Calculated properties

The (012) surface of MgPtIn (space group Pnma) was studied in r2SCAN+rVV10, where its WF equals 3.96 eV.
Within MACE-MPA-0 (machine-learned potential), InAl$_{5}$SbAs$_{5}$ (space group Cm, No. 8) is found to have a longitudinal sound velocity v$_{l}$ (polycrystalline) of 4.386 km s⁻¹, a transverse acoustic velocity v$_{T}$ in polycrystalline form of 2.168 km s⁻¹ and an elastic Debye temperature θ$_{D}$ of 245.2 K.
Within r2SCAN, SrB$_{4}$O$_{7}$ (space group Pmn2$_{1}$, No. 31) is found to have a maximum longitudinal piezoelectric coefficient e$_{33}$* of 0.49 C/m2, an effective d$_{33}$ along the optimum direction of 1.5 pC/N, a max. piezo charge constant d (shear mode) of 2.3 pC/N, a magnitude of the piezoelectric charge constant under hydrostatic pressure of 2.8 pC/N, a maximum longitudinal piezoelectric voltage coefficient of 19.2 mV m/N and a max. thickness-mode k² of 0.9 %.
Mo$_{6}$NbHf (space group Amm2, No. 38) was studied in r2SCAN, where its theoretical E$_{g}$^SOC equals 0.00 eV.